1. InAl6P2As5 (Imm2, #44): PET-OMAD-S (machine-learned potential) unit cell volume (28 atoms) 639.7 Å³, volume per atom 22.85 Å³